Calculated properties

Calculations on a vacant sulfur site (VS) in lead sulphide [Cmcm, #63] with r2SCAN+rVV10 with HSE06 band edges (remark: further charges may be stable) yield a no-phonon line energy for hole trapping by the defect in charge state +1 of 0.95 eV, a Franck–Condon relaxation energy on hole trapping by the +1 charge state of 0.62 eV, a ⟨ħω⟩ (h⁺ capture, initial q = +1) of 12 meV, a lower bound on the electron–phonon coupling strength (Huang–Rhys S) for hole capture at defect charge +1 of 52.7 and a ΔEb (classical, nonradiative hole capture, q = +1) of 0.04 eV.
Calculations on a barium-on-silver antisite defect (BaAg) in Ag2BaO2 [I41/amd, #141] with r2SCAN with HSE06 band edges yield a no-phonon line energy for hole trapping by the defect in charge state -1 of 2.68 eV, a Franck–Condon relaxation energy on hole trapping by the -1 charge state of 1.02 eV, a PL peak position for radiative hole capture by the -1 charge state of 1.66 eV and a luminescence band width at room temperature for capture of a hole by the defect with charge -1 of 0.55 eV.